BiSnF5 [No. 8] / DFT-r2SCAN / elastic stiffness constant C46 -11.9 GPa